rhombohedral Ir4Cu3 (space group R3) by SevenNet-0 (machine-learned potential) -> K_0 221 GPa
Sb2(HPO3)3 (space group P-1) by HSE06 -> calculated direct band gap 5.33 eV, calculated band gap including spin-orbit coupling 5.18 eV, calculated minimum direct band gap with spin-orbit coupling 5.28 eV
CdGe0.25Si0.75As2 (space group I-42d), randomly mixed alloy by HSE06 -> calculated electronic band gap 1.23 eV
In4GaN5 (space group P21) by DD-r2SCANH with spin-orbit coupling -> difference between the lowest direct and fundamental band gaps (E_dir − E_g) in DD-r2SCANH 0.00 eV